Simulation summary

compound; space group; system; theory; remark; result
(1 1 0)-oriented Sc2PdAu surface; P4/mmm; 4.7 Å film; r²SCAN+SOC; -; γ_surf 1.22 J/m^2
Rb3Hg2Cl2F5; I4/mmm; -; r²SCAN; -; hole effective mass in the ab plane 1.8 m_e
tetragonal Ni3P(100) on a cubic TaN(100) substrate; -; -; r²SCAN+rVV10; -; "interface separation energy 3.31 J/m^2; shortest nearest-neighbour distance across the interface 1.91 Å; ΔΦ (film relative to the substrate) 1.69 eV"
perovskite lanthanum yttriate; -; Y_{La} defect, in the growth that favours it most; r²SCAN with HSE06 band edges; further charges may be stable; defect formation energy at the valence band maximum (q = 0) 0.52 eV
Rb2CuAsO4; P21/m; -; r²SCAN; -; "Rb 4p orbital occupancy per atom 6.0; mean energy of the filled rubidium 4p states measured from the valence band edge -10.48 eV; Cu 3d orbital occupancy per atom 9.6; mean energy of the filled copper 3d states measured from the valence band edge -1.34 eV; As 4s orbital occupancy per atom 0.5; mean energy of the filled arsenic 4s states measured from the valence band edge -9.36 eV"
La2NiZn; Amm2; -; HSE06; -; average volume per atom 26.2 A^3/atom
PtIn6Ge2O9; Fm-3m; F_{O} defect, site 4b at 0.5 0.5 0.5, in the growth that favours it most; r²SCAN with HSE06 band edges; -; "defect formation energy at the valence band maximum (q = +1) -1.98 eV; defect formation energy at the valence band maximum (q = 0) 0.55 eV"
germanium(IV) sulfate; C2/c; -; r²SCAN+rVV10; -; "C44 9.5 GPa; C55 36.7 GPa; C66 4.5 GPa; C15 -29.3 GPa; C25 -5.5 GPa; C35 -30.6 GPa"